rhombohedral IrRbSe2 [R3m] | SevenNet-l3i5 (machine-learned potential) | unit cell volume (hexagonal axes, Z = 3): 301.7 Å³
tetragonal V2Sc [I4/mmm] | PBEsol | unit cell volume: 97.38 Å³ | number of atoms in the cell: 6
O'3-NaNiO2 [C2/m] | PBEsol | unit cell volume (8 atoms): 78.29 Å³
triclinic barium hexafluoroantimonate [P-1] | r2SCAN+rVV10 | unit-cell volume (15 atoms): 207.9 Å³ | volume per atom: 13.86 Å³
orthorhombic PbSi3CGe3 [Pmm2] | PET-OMAD-S (machine-learned potential) | volume of the conventional unit cell: 155.5 Å³ | number of formula units Z: 1
orthorhombic antimony(III) oxide [Pccn] | rev-vdW-DF2 | volume of the unit cell (20 atoms): 330.2 Å³
orthorhombic Cd4SSeTe2 [Pmm2] | r2SCAN+rVV10 (remark: doubtful: two programs disagree under rVV10) | volume of the conventional unit cell (8 atoms): 203.6 Å³
tetragonal SnY2CaO [P4/mmm] | r²SCAN | conventional cell volume: 108.5 Å³ | number of formula units Z: 1
tetragonal Sn4SeS4 [I4/m] | r²SCAN | unit cell volume: 454.9 Å³ | number of atoms in the cell: 18
rhombohedral tin(IV) selenide [R-3m] | r2SCAN+D3(BJ)-ATM | cell volume V (hexagonal axes): 242.9 Å³ | number of atoms in the cell: 9
tetragonal In4GeBi2Te [I-42m] | SG4 | conventional cell volume (Z = 2): 558.9 Å³
tetragonal Ga2Hf3 [P4/mbm] | SevenNet-l3i5 (machine-learned potential) | unit cell volume: 194.1 Å³ | number of atoms in the cell: 10 | volume per atom: 19.41 Å³